| compound | space group | functional | result |
|---|---|---|---|
| CaPdZn2Ge | Imm2, #44 | r2SCAN | NN Zn–Ge separation 2.47 Å; NN Pd–Ge separation 2.50 Å; NN Ca–Ge separation 3.21 Å |
| NaMg2RhH8 | P-3m1, #164 | r2SCAN | NN Rh–H separation 1.64 Å; NN Mg–H separation 1.78 Å; NN Na–H separation 2.71 Å |
| Sc2Pd3Cu | P-3m1, #164 | r2SCAN | NN Sc–Pd separation 2.65 Å; NN Pd–Cu separation 2.66 Å |
| MgNiRhO4 | Imma, #74 | r2SCAN+U | NN Mg–O separation 1.98 Å; NN Rh–O separation 1.98 Å; NN Ni–O separation 2.02 Å |
| LaZn3Ge | Cmcm, #63 | r2SCAN | NN Zn–Ge separation 2.49 Å; minimum Zn–Zn interatomic distance 2.52 Å; NN La–Ge separation 3.23 Å |
| C9H11Br2NO2 | P-1 | r2SCAN+rVV10 | NN H–O separation 1.00 Å; NN C–H separation 1.09 Å; NN C–O separation 1.20 Å; NN C–N separation 1.47 Å; minimum C–C interatomic distance 1.51 Å; NN C–Br separation 1.94 Å |
| CsBa2MoF8 | P2/m, #10 | r2SCAN+U | NN Mo–F separation 2.07 Å; NN Ba–F separation 2.56 Å; NN Cs–F separation 2.80 Å |
| YMn4Si2 | P4_2/mnm, #136 | r2SCAN | NN Mn–Si separation 2.50 Å; NN Y–Si separation 3.00 Å |
| Ba2Sr3Pd | Immm, #71 | r2SCAN | NN Sr–Pd separation 3.02 Å; NN Ba–Sr separation 4.40 Å |
| Sr6TiO8 | Fm-3m, #225 | r2SCAN | NN Ti–O separation 2.04 Å; NN Sr–O separation 2.51 Å |
| CsNaNpCl6 | P-31c, #163 | r2SCAN+U | NN Np–Cl separation 2.62 Å; NN Na–Cl separation 2.80 Å; NN Cs–Cl separation 3.50 Å |
| Cs2CuCl7 | I4/mmm, #139 | r2SCAN+rVV10 | NN Cu–Cl separation 2.18 Å; minimum Cl–Cl interatomic distance 2.29 Å; NN Cs–Cl separation 3.71 Å |